Simulation summary

## HfZrCo4 intermetallic (space group P-3m1)
PBEsol+DMFT results
largest lasting moment of a d shell in the paramagnet: 0.322 μB
largest instantaneous moment of a d shell: 1.502 μB
mass enhancement of the quasiparticles: 1.520

## bismuth indium tin bromide (BiInSnBr6) (space group P-31c)
r2SCAN+rVV10 results
energy of formation: -0.77 eV/atom

## ScGa7 intermetallic (space group Fm-3m)
r2SCAN meta-GGA results
permittivity at 633 nm (ε1): -35
permittivity at 633 nm (ε2): 26

## NaRbBi2Se4 (space group C2)
r2SCAN meta-GGA results
volume: 32.9 Å³/atom